Compound, Space group, Method, Magnetic moment per formula unit [μB]
Nb6Zr7N15, #12, r2SCAN meta-GGA, 0.00
Sn4In3P3S4, #160, r²SCAN+rVV10, 0.00